First-principles data

According to r2SCAN, La2YCuO5 (space group R3m) has a volume of the conventional unit cell (hexagonal axes, Z = 3) of 444.7 Å³.
According to r2SCAN, Zn2InVO6 (space group C2/c, #15) has a cell volume (Z = 4) of 492.8 Å³.